Mn(O2)(SO4)·7H2O [P-1, No. 2]
functional: r2SCAN+U+rVV10
D_calc: 2.05 g/cm³
decomposition energy ΔE_d (compound minus competing phases): 47 meV atom⁻¹

Ta4N [P21/c, No. 14]
functional: DFT-r2SCAN
D_calc: 15.75 g/cm³
decomposition energy ΔE_d (compound minus competing phases): 2 meV atom⁻¹
cohesive energy of the solid: 7.95 eV per atom
D(E_F): 0.52 per eV per atom

Mg5InGa6Al3Te20 [C2]
functional: DFT-r2SCAN
D_calc: 4.72 g/cm³
decomposition energy ΔE_d (compound minus competing phases): 1 meV atom⁻¹
cohesive energy of the solid: 3.04 eV per atom

HfCo4In [F-43m, No. 216]
functional: DFT-r2SCAN
D_calc: 10.6 g/cm³

KIrSi [P4/nmm, No. 129]
functional: r2SCAN+rVV10
D_calc: 6.23 g/cm³
decomposition energy ΔE_d (compound minus competing phases): 4 meV atom⁻¹
cohesive energy of the solid: 4.92 eV per atom
D(E_F): 0.13 per eV per atom

amorphous Si61Ca39 oxynitride with 45% N
functional: r2SCAN+rVV10
remark: a learned potential made the glass
material density: 2.89 g/cm³

SrSn3 [I4/mmm, No. 139]
functional: DFT-r2SCAN
D_calc: 6.26 g/cm³
decomposition energy ΔE_d (compound minus competing phases): 47 meV atom⁻¹
cohesive energy of the solid: 3.30 eV per atom
D(E_F): 0.41 per eV per atom

SrTh2GeBiSb [P3m1]
functional: r2SCAN+rVV10
D_calc: 8.05 g/cm³
decomposition energy ΔE_d (compound minus competing phases): 39 meV atom⁻¹
cohesive energy of the solid: 5.02 eV per atom
D(E_F): 0.16 per eV per atom

a-Si0.56Al0.44O1.78
functional: a learned potential
mass density ρ_m: 2.432 g/cm³
total atom concentration: 72.596 atoms/nm³
coordination number averaged over all cations: 4.110

Zr7N [R-3]
functional: DFT-r2SCAN
D_calc: 6.44 g/cm³
decomposition energy ΔE_d (compound minus competing phases): 83 meV atom⁻¹
cohesive energy of the solid: 6.01 eV per atom
D(E_F): 1.23 per eV per atom

Tl3AsSe4 [Pnma]
functional: r2SCAN+rVV10
D_calc: 7.02 g/cm³
decomposition energy ΔE_d (compound minus competing phases): -7 meV atom⁻¹
cohesive energy of the solid: 2.95 eV per atom

Tl2Cr3Te6 [C2/m]
functional: r2SCAN+rVV10
D_calc: 6.81 g/cm³
decomposition energy ΔE_d (compound minus competing phases): 9 meV atom⁻¹
cohesive energy of the solid: 3.20 eV per atom
D(E_F): 0.28 per eV per atom

amorphous aluminum hafnium silicon oxynitride (Hf/(Al+Hf+Si) = 0.33, Si/(Al+Hf+Si) = 0.11, N/(N+O) = 0.5)
functional: r2SCAN+rVV10
remark: a learned potential made the glass
material density: 5.69 g/cm³

Na2Si2O5 [P21, No. 4]
functional: DFT-r2SCAN
D_calc: 2.47 g/cm³
decomposition energy ΔE_d (compound minus competing phases): 9 meV atom⁻¹
cohesive energy of the solid: 5.57 eV per atom
experimental value: Na2Si2O5 (β, P21/c): density 2.56 g/cm³ (direct density measurement)

rhombohedral BaTiO3
functional: DFT-r2SCAN
D_calc: 5.94 g/cm³
decomposition energy ΔE_d (compound minus competing phases): -40 meV atom⁻¹
cohesive energy of the solid: 6.44 eV per atom
experimental value: BaTiO3 (phase not stated): density 6.02 g/cm³ (with 0.45 wt% Fe2O3)

LaY2Fe9 [R-3m, No. 166]
functional: DFT-r2SCAN
D_calc: 7.01 g/cm³

a-Ta0.83La0.17O2.33
functional: r2SCAN+rVV10
remark: a learned potential made the glass
material density: 7.294 g/cm³
elastic modulus (E): 74.639 GPa
average number of nearest neighbors per cation: 5.878
bond length averaged over all bonds: 2.073 angstrom
energy of formation: -3.148 eV per atom

Hf2WN3 [Immm, No. 71]
functional: DFT-r2SCAN
D_calc: 14.52 g/cm³
⟨d_NN⟩: 2.205 angstrom
lattice parameter a: 3.126 angstrom
cell length b: 4.463 angstrom
unit cell dimension c: 9.555 angstrom
average distance from the W site to its 6 nearest neighbors: 2.258 angstrom

Ge3TeSe2 [P3m1, No. 156]
functional: r2SCAN+rVV10
D_calc: 5.74 g/cm³
decomposition energy ΔE_d (compound minus competing phases): 56 meV atom⁻¹
cohesive energy of the solid: 3.47 eV per atom

Ti6AlSb [Pm-3, No. 200]
functional: DFT-r2SCAN
D_calc: 5.14 g/cm³
decomposition energy ΔE_d (compound minus competing phases): 27 meV atom⁻¹
cohesive energy of the solid: 4.62 eV per atom
D(E_F): 0.66 per eV per atom

NbBe12 [Cmcm, No. 63]
functional: DFT-r2SCAN
D_calc: 2.97 g/cm³
decomposition energy ΔE_d (compound minus competing phases): -7 meV atom⁻¹
cohesive energy of the solid: 4.16 eV per atom
D(E_F): 0.14 per eV per atom
experimental value: NbBe12 (tetragonal, I4/mmm): density 2.91 g/cm³ (theoretical density)

ZnGa6SnN8 [P-42m, No. 111]
functional: DFT-r2SCAN
D_calc: 6.227 g/cm³
⟨d_NN⟩: 1.942 angstrom
lattice parameter a: 4.579 angstrom
unit cell dimension c: 9.088 angstrom
average distance from the Ga site to its 4 nearest neighbors: 1.959 angstrom

amorphous Ge33Se59Te8
functional: r2SCAN+rVV10
remark: a learned potential made the glass
material density: 4.32 g/cm³

LiZnGaAs2 [P-4m2]
functional: r2SCAN+rVV10
D_calc: 5.04 g/cm³
cohesive energy of the solid: 3.00 eV per atom